Simulation summary

Ta2LiNaO6 (R3); DFT (PBEsol); cell volume V (hexagonal axes): 339.5 Å³; number of formula units Z: 3
AlGaIn5P7 (R3m); r2SCAN meta-GGA; cell volume V (hexagonal axes, Z = 3): 1014 Å³
ZnCd3Te4 (Amm2); r2SCAN meta-GGA; cell volume V (16 atoms): 536.1 Å³
Sn2TeI2 (P-3m1); r2SCAN meta-GGA; cell volume V: 194.9 Å³; number of atoms in the cell: 5; volume per atom: 38.98 Å³
Fe2Li2CS (P4mm); DFT (PBEsol); cell volume V (6 atoms): 66.18 Å³
NiCoW2Si2 (R-3m); HSE06 hybrid DFT; cell volume V (hexagonal axes): 259.6 Å³; number of atoms in the cell: 18
AlB7N8 (P-6m2); PBE+D3(BJ); cell volume V: 155.1 Å³; number of formula units Z: 1
CdAl2SiN4 (Cmc21); HSE06 hybrid DFT; cell volume V: 355.2 Å³; number of formula units Z: 4; volume per atom: 11.10 Å³
1T-TaSe2 (P-3m1); rev-vdW-DF2; cell volume V: 67.03 Å³; number of formula units Z: 1; volume per atom: 22.34 Å³
WSiO5 (Cc); r2SCAN+rVV10; cell volume V: 345.2 Å³; number of formula units Z: 4
C4H6O6 (P21); r2SCAN+rVV10; cell volume V: 264.6 Å³; number of formula units Z: 2; volume per atom: 8.270 Å³
In2Mg15Ca2 (R-3m); r2SCAN meta-GGA; cell volume V (hexagonal axes): 1408 Å³; number of atoms in the cell: 57; volume per atom: 24.70 Å³